At the r2SCAN+rVV10 level, KLaGeSe$_{4}$ (P2$_{1}$) shows a conventional cell volume of 412.0 Å³ and a number of atoms in the cell of 14.

At the r2SCAN+D3(BJ)-ATM level, Y$_{5}$Ga$_{4}$ (C2/m) shows a conventional cell volume (Z = 2) of 440.5 Å³.

According to DFT (PBE), BaCaSn$_{2}$O$_{6}$ (Fm$\bar{3}$m) has a conventional cell volume of 558.7 Å³ and a number of formula units Z of 4.

At the r2SCAN+rVV10 level, RbTlCdSe$_{3}$ (C2) shows a conventional cell volume (96 atoms) of 3077 Å³.

At the PET-OMat-S (machine-learned potential) level, Sc$_{2}$InN$_{3}$ (C2/m) shows a conventional cell volume (Z = 4) of 288.8 Å³ and a volume per atom of 12.03 Å³.

According to DFT-LDA, CsAsSTe (R3m) has a conventional cell volume (hexagonal axes) of 347.3 Å³, a number of atoms in the cell of 12 and a volume per atom of 28.94 Å³.

At the r2SCAN0 level, Ba3AlO5 (P4/mbm) shows a conventional cell volume (36 atoms) of 618.5 Å³.

According to r2SCAN+rVV10, C4H8BF4LiO (P21/c) has a conventional cell volume of 678.7 Å³ and a number of atoms in the cell of 76.

At the r2SCAN+U level, Cu2NiWO5 (C2) shows a conventional cell volume of 453.6 Å³, a number of formula units Z of 4 and a volume per atom of 12.60 Å³.

According to DFT (PBEsol), BaPdGe (P2$_{1}$3) has a conventional cell volume (Z = 4) of 305.6 Å³.

According to HSEsol, BaAuIn$_{2}$Si (I4mm) has a conventional cell volume (10 atoms) of 242.9 Å³.

At the HSE06 hybrid DFT level, AgScO$_{2}$ (P6$_{3}$/mmc) shows a conventional cell volume of 110.8 Å³ and a number of formula units Z of 2.

According to PET-OMat-S (machine-learned potential), Hf3Sc3Rh4In6 (Amm2) has a conventional cell volume (Z = 2) of 640.1 Å³ and a volume per atom of 20.00 Å³.

At the AM05 level, MoRu$_{5}$ (P$\bar{6}$2m) shows a conventional cell volume of 81.51 Å³, a number of formula units Z of 1 and a volume per atom of 13.58 Å³.

According to HSE06+D3, SrCaSe2S2 (F222) has a conventional cell volume of 554.9 Å³ and a number of formula units Z of 4.

At the SevenNet-l3i5 (machine-learned potential) level, Cs$_{2}$FeGaS$_{4}$ (C2) shows a conventional cell volume of 513.1 Å³ and a number of atoms in the cell of 16.